Computed values

PdPbF6 (space group R-3m, no. 166) | PBEsol | unit cell volume (hexagonal axes, Z = 3): 320.2 Å³
La5YSe4 (space group I4/m, no. 87) | PBEsol | volume of the conventional unit cell: 572.1 Å³ | number of atoms in the cell: 20 | volume per atom: 28.61 Å³
TaTi3Si4 (space group Pm, no. 6) | SevenNet-l3i5 (machine-learned potential) | unit-cell volume: 120.0 Å³ | number of formula units Z: 1
β-tin Si (space group I41/amd) | LDA | cell volume V: 59.59 Å³ | number of atoms in the cell: 4 | volume per atom: 14.90 Å³
KSrCO3F (space group P-6m2) | AM05 | unit cell volume (7 atoms): 113.7 Å³
Na15Sn4ReO18F2 (space group P-1) | r2SCAN+rVV10 | unit cell volume: 948.8 Å³ | number of atoms in the cell: 80
Zn4S2SeTe (space group P-4m2) | PET-MAD-S 1.6 (machine-learned potential) | cell volume V: 179.7 Å³ | number of formula units Z: 1
rock-salt CsF (space group Fm-3m) | WC | volume of the conventional unit cell: 214.0 Å³ | number of atoms in the cell: 8
ScVSi (space group Immm, no. 71) | r2SCAN+rVV10 | cell volume V (12 atoms): 200.2 Å³ | volume per atom: 16.68 Å³
MgGeSb2 (space group R3m, no. 160) | PBEsol | volume of the unit cell (hexagonal axes): 378.6 Å³ | number of atoms in the cell: 12
CePtH (space group Cmcm, no. 63) | r2SCAN | volume of the unit cell: 200.9 Å³ | number of formula units Z: 4
RuPt2Ag (space group P4/mmm) | r2SCAN | unit cell volume (4 atoms): 61.17 Å³